Simulation summary

Ta4GeSi7 in Pmm2, on the lattice of W4GeSi7
functional: r2SCAN
average nearest-neighbor distance: 2.595 Å
average Ta-site bond length (10 nearest neighbors): 2.629 Å

NaSrAs in F-43m, cubic, at the lattice parameters of NaSrP
functional: r2SCAN
average nearest-neighbor distance: 3.046 Å
average As-site bond length (8 nearest neighbors): 3.046 Å